A self-trapped electron in Sr2CaO3 [P-3m1] was studied in r2SCAN (remark: no self-trapped carrier was found), where its self-trapping energy equals 0.00 eV.
PtGd [Pnma] was studied in r2SCAN, where its bulk modulus B equals 108 GPa.